Calculated properties

When electrons in SrO2 (space group C2/c) is calculated with HSE06 + SOC, the S (300 K, doping 1e+18 cm⁻³) is -548 uV/K, the S (300 K, doping 1e+19 cm⁻³) is -352 uV/K, the S (300 K, doping 1e+20 cm⁻³) is -180 uV/K and the S (300 K, doping 1e+21 cm⁻³) is -115 uV/K.